Calculated properties

Task: estimate the PBEsol result for an Al$_{Cu}$ center (site 2 of 2) in BaCu$_3$O$_4$ (space group Cmmm) (1-in-12 replacement).
Answer: unit-cell parameter a 5.471 Å, b lattice parameter 10.99 Å, length of lattice vector c 3.903 Å, average distance from the dopant site to its 4 nearest neighbors 1.810 Å and relative change in mean atomic volume -0.327 %

Q: What does r2SCAN give for RbAgH$_2$Br$_4$ (space group I222)?
A: The unit-cell parameter a is 6.307 Å, the b lattice parameter is 8.098 Å, the length of lattice vector c is 8.777 Å, the ρ$_{calc}$ is 3.815 g/cm3 and the nearest-neighbor distance averaged over all atoms is 2.063 Å.

Task: estimate the r2SCAN result for a Na$_{Mn}$ center (next to 4 Co and 4 Mn) in Mn$_2$CoAl (space group F$\bar{4}$3m) (1-in-16 replacement).
Answer: unit-cell parameter a 5.924 Å, average distance from the dopant site to its 8 nearest neighbors 2.605 Å and relative change in mean atomic volume 0.874 %

Q: What does PBEsol give for Zr4Ir2Co (space group R-3m) (-2% biaxial strain in the (0001) plane)?
A: The unit-cell parameter a is 4.444 Å, the length of lattice vector c is 22.78 Å, the ρ$_{calc}$ is 10.34 g/cm3, the nearest-neighbor distance averaged over all atoms is 2.734 Å, the shortest Ir–neighbor distance in the first coordination shell is 2.718 Å and the maximum first-shell bond length around iridium is 2.845 Å.